When tetragonal Ag4PdF5 (space group I4/m) is calculated with DFT-r2SCAN, the DOS at the Fermi level is 0.12 per eV per atom. We ran DFT-r2SCAN on orthorhombic Cr2Ni3Pt3 (space group Pmmm) and found that its Cr-projected spin moment magnitude from a calculation with spin-orbit coupling is 2.91 μ_B and its total spin mag. moment incl. SO coupling is 4.54 μB per formula unit. When Zr5Ga (space group P-62m) is calculated with DFT-r2SCAN, the interband ε_2 at 3 eV is 17 and the interband ε_2 at 5 eV is 8.8. We ran r2SCAN + spin-orbit coupling on monoclinic NiZr2S4 (space group Cm) and found that its valence-band spin splitting is 0.00 meV, its valence-band linear Rashba/Dresselhaus spin-splitting coefficient is 0.11 eV Å, its conduction band spin-splitting energy is 7 meV and its conduction-band spin-splitting constant α is 0.10 eV Å. When Bi8Ga16TeS31 (space group P1) is calculated with r2SCANh, the formation enthalpy is -0.72 eV per atom. We ran DFT-r2SCAN on a neutral Ir vacancy in Ru7IrO16 (space group Immm) (Ir-rich) and found that its E_form is 3.03 eV. We ran DFT-r2SCAN on Zr3BN5 (space group P21/c) and found that its formation enthalpy is -1.66 eV per atom. We ran DFT-r2SCAN on NiAs-type CrSe and found that its Cr 3d contribution to N(E_F) in states per eV per Cr atom is 0.37 and its Se 4p contribution to N(E_F) in states per eV per Se atom is 0.20. When monoclinic Ag3SF (space group C2/c) is calculated with r2SCAN+rVV10, the net magnetic moment μ is 0.00 μB/atom. We ran r2SCAN with HSE06 band edges on interstitial H in β-Li3PO4 (space group Pmn21) and found that its zero-phonon line (ZPL) for hole capture at q = -1 is 4.57 eV, its Franck–Condon shift for hole capture at charge -1 is 2.33 eV, its mean phonon energy ħω for hole capture at q = -1 is 66 meV, its lower bound on the Huang–Rhys factor S for hole capture in charge state -1 is 35.1, its crossing-point barrier for nonradiative multiphonon hole capture by the center in charge state -1 is 0.54 eV and its PL band maximum ħω_max for radiative capture of a VBM hole in charge state -1 is 2.24 eV. We ran r2SCAN+rVV10 on trigonal Sn2P2Te5 (space group P-3m1) and found that its volume is 28.3 Å³/atom. We ran r2SCAN+U shifted to the HSE06 gap on rhombohedral CaFe2Ti2(PO4)6 (space group R3) and found that its calculated blueshift of the absorption onset from the bandgap is 0.00 eV, its direct absorption onset at α = 10 μm⁻¹ is 1.09 eV, its α_direct at λ = 589 nm is 13 per μm and its ideal solar conversion efficiency of a 0.5 micron thick PV cell without phonon-assisted absorption is 32.1 %. We ran DFT-HSE06 on tetragonal HfAu2Cu (space group P4/mmm) (on the lattice of TaAu2Cu) and found that its calculated band gap is 0.00 eV. When tetragonal Ba2ZnTe2F2 (space group P-4m2) is calculated with r2SCAN+rVV10 shifted to the HSE06 gap, the calculated blueshift of the absorption onset from the bandgap is 0.28 eV, the direct absorption onset at α = 10 μm⁻¹ is 3.97 eV, the α_direct at λ = 589 nm is 0.00 per μm and the ideal solar conversion efficiency of a 0.5 micron thick PV cell without phonon-assisted absorption is 9.9 %. We ran r2SCAN+rVV10 on the (021) surface of LaYTe3 (space group Cmcm) (ending in half a plane of Y over Te, from the bulk band edges) and found that its E_vac − E_VBM is 5.19 eV. We ran r2SCAN+rVV10 on orthorhombic CsHgAmSe3 (space group Cmcm) and found that its volume is 31.6 Å³/atom. When tetragonal Sr2AlTaO6 (space group I4/m) (on the lattice of Sr2AlBiO6) is calculated with SCAN0 (remark: doubtful), the calculated band gap is 6.18 eV. When orthorhombic Ba2BN2H (space group Pnma) is calculated with DFT-r2SCAN, the principal EFG component V_zz at the B site is -3.41 ×10²¹ V/m², the EFG asymmetry (B) is 0.01, the absolute value of eQV_zz/h at the boron nucleus is 3.35 MHz, the highest zero-field quadrupole resonance frequency of the B nuclei is 1.67 MHz, the principal EFG component V_zz at the H site is 0.065 ×10²¹ V/m² and the EFG asymmetry (H) is 0.87. When tetragonal Hf5Mn4In (space group P4/mmm) is calculated with DFT-r2SCAN, the principal EFG component V_zz at the In site is -1.38 ×10²¹ V/m², the EFG asymmetry (In) is 0.00, the absolute value of eQV_zz/h at the indium nucleus is 25.8 MHz and the highest zero-field quadrupole resonance frequency of the In nuclei is 4.29 MHz. When triclinic NaTiSi2O6 (space group P-1) is calculated with r2SCAN+U, the energy above the convex hull is 0.0 meV per atom and the theoretical density is 3.35 g/cc. We ran r2SCAN+rVV10 on tetragonal Rb2PdI2Br4 (space group I4/mmm) and found that its rms displacement of Rb along c at 298 K is 0.186 Å, its 298 K rms displacement ⟨u_⊥c²⟩^(1/2) of rubidium atoms is 0.238 Å, its rms displacement of Pd along c at 298 K is 0.142 Å, its 298 K rms displacement ⟨u_⊥c²⟩^(1/2) of palladium atoms is 0.139 Å, its rms displacement of I along c at 298 K is 0.153 Å and its 298 K rms displacement ⟨u_⊥c²⟩^(1/2) of iodine atoms is 0.177 Å. We ran r2SCAN+rVV10 on monoclinic PdAu2F8 (space group C2/m) and found that its formation enthalpy is -1.15 eV per atom. When Ti3Ru (space group Cmcm) is calculated with DFT-PBEsol, the DOS near E_F (about ±0.2 eV) is 1.015 states/eV per atom, the Hill shear modulus is 59.27 GPa, the Hill-averaged Young's modulus is 158.3 GPa, the polycrystalline Poisson's ratio ν (Hill average) is 0.336, the longitudinal sound speed in the polycrystalline material is 5.976 km s⁻¹ and the v_t (polycrystal) is 2.974 km s⁻¹. When Tc3P (space group I-42m) (u: 8.5, j: 0.93, double counting: fixed, bands: r2scan, kelvin: 600) is calculated with r2SCAN+DMFT at 600 K with U = 8.5 eV, J = 0.93 eV and a fixed double counting, paramagnetic, the calculated paramagnetic-phase band gap from dynamical mean-field theory is 0.0 eV, the DMFT mass renormalization is 1.37, the Sommerfeld parameter γ per f.u. in dynamical mean-field theory (DMFT) is 7.5 mJ/(mol K²), the maximum single-axis long-lived local moment of the paramagnetic phase from DMFT is 0.18 μ_B and the largest DMFT instantaneous on-site magnetic moment (z component) is 1.93 μ_B.